Calculated properties

PET-OMat-S (machine-learned potential) run on ZrCaP (space group P4/nmm) finished: volume of the unit cell = 133.0 Å³, number of formula units Z = 2, volume per atom = 22.17 Å³